Calculated properties

## InNi2Si2 (I4/mmm)
TM results
cell volume (Z = 2): 143.5 Å³

## Cs2PdC2 (P-3m1)
PBEsol results
cell volume: 141.8 Å³
number of formula units Z: 1

## ScInTe2 (R-3m)
r2SCAN+rVV10 results
cell volume (hexagonal axes, Z = 3): 361.3 Å³
volume per atom: 30.11 Å³

## ZrTaNb2N4 (P4mm)
PET-OMat-S (machine-learned potential) results
cell volume: 89.94 Å³
number of formula units Z: 1

## Ti4Si3Ge (P2/m)
PET-OMat-S (machine-learned potential) results
cell volume: 120.9 Å³
number of atoms in the cell: 8

## ZrNb5N6 (R32)
SevenNet-l3i5 (machine-learned potential) results
cell volume (hexagonal axes): 405.6 Å³
number of formula units Z: 3
volume per atom: 11.27 Å³

## YAgOSe (P4/nmm)
r2SCAN results
cell volume (Z = 2): 146.4 Å³

## Zn2SeTe (Cm)
MACE-MPA-0 (machine-learned potential) results
cell volume: 427.5 Å³
number of formula units Z: 4
volume per atom: 26.72 Å³